First-principles data

formula & space group & case & functional & computed bandgap [eV] & measured \\
\hline
Al2 As1 Sb1 & P4̄m2 & -2.4% uniaxial strain along [001] & HSE & 1.38 & - \\
Ba2 Ir1 Se6 Ta1 & Pnnm & - & HSE & 1.01 & - \\
H6 Tc1 Y2 & P3̄m1 & - & GGA-PBEsol & 0.00 & - \\
Au1 Lu1 S2 & R3̄m & - & an optimally tuned hybrid with spin-orbit coupling & 3.18 & - \\
B2 ZnY & Pm-3m & - & GGA-PBEsol & 0.00 & band gap 0 eV (a metal, no gap) \\
As1 Br1 Te1 & P3m1 & - & HSE & 1.44 & - \\
Al20 Ca1 Ti2 & Fd3̄m & - & r²SCAN & 0.00 & - \\
half-Heusler HfPtGe & F-43m & +0.8% uniaxial strain along [001] & HSE06@PBE & 1.35 & - \\